Computed values

GGA-PBEsol run on zinc silicate phase II, neutral vacant Si site, 28-atom cell, from the pure elements finished: E_form = 14.74 eV
HSE06 hybrid DFT run on Ca2SiSe4 [Fd-3m] finished: calculated direct band gap = 0.91 eV
DFT-LDA run on Ti2RuCu [P4mm, no. 99] finished: calculated band gap = 0.00 eV
r2SCAN+rVV10 run on ScIn2P3S12 [I-4, no. 82] finished: volume per atom = 24.0 Å^3/atom
r2SCAN+rVV10 run on Pb2HgO2Br2 [C2/m, no. 12] finished: volume per atom = 23.0 Å^3/atom
r2SCAN meta-GGA run on Cs2Nb3ReO12 [R3m] finished: calculated band gap = 2.43 eV
r2SCAN meta-GGA run on Sc2RuZn5 [Pn-3m, no. 224] finished: ρ_calc = 6.96 g/cm3, cohesive energy = 2.98 eV/atom, Fermi-level density of states = 0.50 per eV per atom
PET-OMAD, quasi-harmonic to first order (on a structure that the potential relaxed and DFT didn't) run on indium vanadate (InVO4) [Cmcm, no. 63] finished: average linear thermal expansion coefficient at 300 K (machine-learning potential) = 5.0 ppm/°C, mean linear thermal expansion coefficient from 300 to 1000 K predicted by a machine-learning potential = 6.3 ppm/°C, thermodynamic Grüneisen parameter at 300 K computed with a machine-learned interatomic potential = 0.50, α_a(300 K) from a machine-learned interatomic potential = 1.3 ppm/°C, linear thermal expansivity parallel to b at T = 300 K (machine-learned force field) = 5.3 ppm/°C, linear thermal expansion coefficient α_c at 300 K calculated with a machine learning interatomic potential = 8.3 ppm/°C